Calculated properties

## UIBr6 (space group C2/m)
DFT-HSE06 results
calculated smallest direct gap: 2.28 eV

## ScAlCO (space group P63mc), Sc vacancy, in the growth that favours it most
r²SCAN with HSE06 band edges results
remark: further charges may be stable
formation energy (E_F = E_g/2): 4.75 eV

## Li3AlGeO5 (space group Pna2_1)
DFT-r2SCAN results
Al 3p electron count per atom (filled states): 0.7
mean energy of the filled aluminum 3p states measured from the valence band edge: -3.41 eV
Ge 4s electron count per atom (filled states): 0.6
mean energy of the filled germanium 4s states measured from the valence band edge: -6.57 eV
Ge 4p electron count per atom (filled states): 1.0
mean energy of the filled germanium 4p states measured from the valence band edge: -3.42 eV

## RuNi3Cu4 (space group Cmm2)
DFT-PBEsol results
near-Fermi-level density of states (DOS, window half-width ≈ 0.2 eV): 1.214 states/eV per atom
DOS spin polarization near E_F: -28.29 %
largest atomic spin magnetic moment: 0.324 μ_B

## VP2O7 (space group P-1)
DFT-HSE06 results
calculated smallest direct gap: 2.96 eV

## monoclinic PbTi3O7(100) on a tetragonal magnesium fluoride (100) substrate
r²SCAN+rVV10 with HSE06 band edges results
valence band offset ΔE_v (positive if lower in MgF2): 4.70 eV
conduction band offset ΔE_c (positive if lower in MgF2): -1.65 eV

## La3Ni2Ru4 (space group P-1)
DFT-r2SCAN results
calculated band gap: 0.00 eV

## ZrCuGeAs (space group P4/nmm)
r²SCAN + SOC results
remark: The undoped crystal's own electrons and holes change the coefficient by 10 μV/K or more up to 10²¹ per cm³ at 300 K, up to 10²¹ at 600 K and up to 10²¹ at 900 K, and the second set's often at heavier doping and lower temperature too. Those values, of which some even have their sign reversed, hang on the overlap, and on giving electrons and holes the same relaxation time. r2SCAN can close a real gap
intrinsic Seebeck coefficient along the a axis at 600 K: -17 μV/K
intrinsic Seebeck coefficient along the a axis at 900 K: -17 μV/K
undoped thermopower at 300 K with ∇T along c: -4 μV/K
undoped thermopower at 600 K with ∇T along c: -8 μV/K
undoped thermopower at 900 K with ∇T along c: -10 μV/K

## Ag2MnGeS4 (space group I-4)
DFT-r2SCAN results
elastic constant C11: 76.0 GPa
elastic constant C12: 55.5 GPa
elastic constant C13: 54.4 GPa
elastic constant C33: 72.7 GPa
elastic constant C44: 19.2 GPa
elastic constant C66: 25.2 GPa

## Cr5Te6Se2 (space group C2/m)
DFT-r2SCAN results
selenium electric field gradient (V_zz): -3.33 ×10²¹ V/m²
EFG asymmetry parameter η at the Se site: 0.75

## Sn0.36In0.35Zr0.17Zn0.12O1.7 glass
r²SCAN+rVV10 results
remark: a learned potential made the glass
density: 6.40 g/cm³

## La3Ir7Zn2 (space group R-3m)
DFT-r2SCAN results
zinc electric field gradient (V_zz): -8.46 ×10²¹ V/m²
EFG asymmetry parameter η at the Zn site: 0.00
magnitude of the Zn quadrupole coupling constant: 25.0 MHz
highest nuclear quadrupole resonance frequency of zinc: 7.49 MHz

## Ba2Cu2Cd2S5 (space group C2/m)
r²SCAN shifted to the HSE06 gap results
refractive index n (λ → ∞): 2.42
optical dielectric constant: 5.87
refractive index n (λ = 589 nm): 2.61
long-wavelength refractive-index anisotropy: 0.106
refractive-index anisotropy at 589 nm: 0.187
direct absorption onset at α = 1 μm⁻¹: 2.33 eV

## Hg2PoSe (space group P2/m), (111) surface plane
r²SCAN+rVV10 results
surface formation energy: 0.24 J m⁻²

## CaInTe2 (space group P4/mmm)
r²SCAN+rVV10 results
imaginary part of the interband dielectric function at 0.5 eV: 0.00
imaginary part of the interband dielectric function at 0.75 eV: 0.00
imaginary part of the interband dielectric function at 1 eV: 0.00
imaginary part of the interband dielectric function at 1.25 eV: 0.00
imaginary part of the interband dielectric function at 1.5 eV: 0.49
imaginary part of the interband dielectric function at 2 eV: 8.9

## BaPdSi (space group P2_13)
RPBE results
energy of hydrogen adsorption with the revised Perdew–Burke–Ernzerhof (RPBE) functional: -0.38 eV

## In4TeSe2 (space group Pnnm), temperature: 600, bands: hse06, carriers: electrons, doping: 19
AMSET without the carriers' screening of phonons (r²SCAN's bands fitted to HSE06's, with spin-orbit coupling) results
AMSET thermopower at n = 10¹⁹ cm⁻³ and T = 600 K: -184 μV/K
(S²σ)_max (n-type, T = 600 K, AMSET): 5.6 μW/(cm K²)
maximum n-type power factor along the best axis at 600 K (AMSET): 6.0 μW/(cm K²)
AMSET peak σS² along the most favourable axis divided by σS² along the least favourable axis at equal n-type doping and 600 K: 1.3
zT_max (n-type, 600 K, assumed κ_lat): 0.27

## C26H34N4 (space group P-1), at 3 GPa
PBEsol+D3(BJ) results
calculated minimum vertical band gap: 1.463 eV

## Ba4H4ICl3 (space group I4mm)
DFT-r2SCAN results
lowest Γ-point phonon frequency excluding acoustic modes (imaginary reported as negative): 63.27 cm-1
average high-frequency dielectric constant: 3.559
directionally averaged long-wavelength refractive index: 1.886
optical birefringence (extraordinary minus ordinary): -0.018

## BaGeSe3 (space group C2/m)
r²SCAN+rVV10 results
electron band mass: 0.77 m₀

## HT-YbPdSb
DFT-r2SCAN results
palladium electric field gradient (V_zz): 3.58 ×10²¹ V/m²
EFG asymmetry parameter η at the Pd site: 0.10
magnitude of the Pd quadrupole coupling constant: 57.1 MHz
highest nuclear quadrupole resonance frequency of palladium: 17.1 MHz
antimony electric field gradient (V_zz): 8.83 ×10²¹ V/m²
EFG asymmetry parameter η at the Sb site: 0.26

## RbNdTe2 (space group R-3m)
r²SCAN+rVV10 results
ΔE(VB1–VB2): 0.00 eV

## Li6FeH8 (space group Fm-3m)
r²SCAN shifted to the HSE06 gap results
direct absorption onset at α = 10 μm⁻¹: 6.04 eV
optical absorption coefficient for vertical transitions at a wavelength of 589 nm: 0.00 per μm
photovoltaic efficiency limit of a 0.5 μm film from direct optical transitions: 1.3 %

## AlBNP (space group C2/m), on the lattice of GaBNP
MGGAC results
electron band mass: 0.50 m₀

## Ag2Se3 (space group R-3m)
DFT (LDA) results
formation energy: 0.01 eV atom⁻¹

## W0.61Si0.17Zr0.13Ti0.09 glass
DFT-r2SCAN results
remark: a learned potential made the glass
ρ (Kubo-Greenwood, 300 K): 178 μΩ·cm

## Cd2Zn4S3Se3 (space group P3m1), -0.5% biaxial strain in the (10-10) plane
DFT-PBEsol results
lowest Γ-point phonon frequency excluding acoustic modes (imaginary reported as negative): 26.77 cm-1

## NaAg2NpCl8 (space group P-1)
r²SCAN+rVV10 results
volume: 25.8 Å³/atom

## BaCuZn2 (space group R3m)
rSCAN results
near-Fermi-level density of states (DOS, window half-width ≈ 0.2 eV): 0.555 states/eV per atom
mean Fermi velocity ⟨v_F⟩: 5.639 10⁵ m/s
E − E(Cmcm): 4.10 meV per atom

## CuMg31O32 (space group P4/mmm)
r²SCAN+U results
Cu 3d electron count per atom (filled states): 9.2
mean energy of the filled copper 3d states measured from the valence band edge: -3.72 eV
O 2p electron count per atom (filled states): 5.5
mean energy of the filled oxygen 2p states measured from the valence band edge: -2.61 eV

## BiSe2 (space group C2/m)
r²SCAN+rVV10 results
volume: 27.8 Å³/atom

## Cu2Au4Ge (space group Cmmm)
DFT-r2SCAN results
copper electric field gradient (V_zz): 2.53 ×10²¹ V/m²
EFG asymmetry parameter η at the Cu site: 0.29
magnitude of the Cu quadrupole coupling constant: 13.4 MHz
highest nuclear quadrupole resonance frequency of copper: 6.81 MHz
germanium electric field gradient (V_zz): 4.62 ×10²¹ V/m²
EFG asymmetry parameter η at the Ge site: 0.39